Calculated properties

According to DFT (r2SCAN), Co$_{2}$FeMn$_{3}$As$_{3}$ (Amm2) has a cell volume of 238.0 Å³ and a number of formula units Z of 2.
According to DFT (PBE), β-Sn$_{3}$N$_{4}$ has a volume of the unit cell (Z = 2) of 240.3 Å³ and a volume per atom of 17.17 Å³.
At the hybrid DFT (HSE06) level, RhTa$_{5}$ (P4/mmm) shows a unit-cell volume (6 atoms) of 103.6 Å³ and a volume per atom of 17.26 Å³.
At the DFT (r2SCAN) level, AlInBeTe$_{4}$ (I$\bar{4}$) shows a conventional cell volume of 435.7 Å³ and a number of formula units Z of 2.